Computed values

Compound; Theory; Interface energy [J/m²]
Ti3Ga on GaN(000-1); r²SCAN; -1.87
AlGaN2 (0001)/TaGe2 interface; r²SCAN; 2.03
CdS (10-10)/RhIn interface; r²SCAN; 0.74
ZnS (110)/HfSi interface; r²SCAN; -0.29
O-terminated diamond (001)/YRh interface; r²SCAN; -6.23
Pt on Si(110); r²SCAN; -4.36
Cd2SeTe (001)/ZrSi interface; r²SCAN; 0.16
Si (001)/La5Si3 interface, with segregated O; r²SCAN; -1.01
Pt5Ga3 on O-terminated diamond(110); r²SCAN; 1.47
GaN (10-10)/W interface; r²SCAN; 2.58
Si (111)/Hf3Si2 interface, with segregated Au; r²SCAN; 0.85
Si (001)/ScH2 interface; r²SCAN; 0.82